r²SCAN run on tetragonal LaRu2As2 (I4/mmm, No. 139) finished: cell volume V (10 atoms) = 190.9 Å³
PBEsol run on orthorhombic Cd5STe4 (Imm2, No. 44) finished: cell volume V = 641.9 Å³, number of formula units Z = 2